Calculated properties

HfW2MoSi4 (Pm); PBEsol; cell volume V (Z = 1) 116.9 Å³
aluminium oxyhydroxide (R3m); vdW-DF-cx; unit cell volume (hexagonal axes, Z = 3) 94.68 Å³
Hf3Ti7Ga3Sb3 (P-62m); r2SCAN; unit cell volume (Z = 1) 293.9 Å³; volume per atom 18.37 Å³
Pb2GeSi3C6 (P31m); PBEsol; cell volume V 154.9 Å³; number of formula units Z 1